Computed values

| formula | symmetry | functional | result |
|---|---|---|---|
| Y2MgZr3N6 | C2/m | DFT-r2SCAN | volume of the conventional unit cell (Z = 2) 304.1 Å³; volume per atom 12.67 Å³ |
| W4RhAl5 | No. 83 | SG4 | volume of the conventional unit cell (Z = 1) 147.3 Å³ |
| HfZrTiTe5S | No. 1 | r2SCAN+D3(BJ) | volume of the conventional unit cell (Z = 1) 258.6 Å³; volume per atom 28.73 Å³ |
| CdIn2SiAs4 | No. 121 | r2SCAN+rVV10 | volume of the conventional unit cell 413.6 Å³; number of atoms in the cell 16 |
| K2Li2Be3F10 | No. 18 | r2SCAN+rVV10 | volume of the conventional unit cell 508.0 Å³; number of formula units Z 2 |
| SrRuP | No. 129 | GAM | volume of the conventional unit cell (6 atoms) 142.6 Å³ |
| NbTa2Mo3 | No. 35 | r2SCAN+SOC | volume of the conventional unit cell 200.9 Å³; number of formula units Z 2 |
| AlIn3Sb3N | No. 160 | DFT (LDA) | volume of the conventional unit cell (hexagonal axes, Z = 3) 632.8 Å³; volume per atom 26.37 Å³ |